First-principles data

Ga4SeSi2Te (space group I-4, #82) by GLLB-SC -> calculated electronic band gap 1.2 eV
Ag2GeTe4Tl2 (space group Fmm2, #42) by r2SCAN+rVV10 -> calculated electronic band gap 0.3 eV
Se6Ta2W (space group P-6m2, #187) by HSEsol -> calculated electronic band gap 0.0 eV
Sr2Mo2CP2 (space group C2/m), +2% biaxial strain in the (100) plane, other dimensions held by LDA -> calculated electronic band gap 0.0 eV